First-principles data

DFT-r2SCAN predicts that molybdenum trioxide (Pnma) (remark: has imaginary modes) has a most imaginary phonon frequency of -30 cm-1 and a highest phonon frequency of 1034 cm-1.

DFT-r2SCAN predicts that AlP2O6F (C2/c) (remark: has imaginary modes) has a most imaginary phonon frequency of -302 cm-1, a highest phonon frequency of 1429 cm-1 and a highest longitudinal phonon frequency at gamma of 1421 cm-1.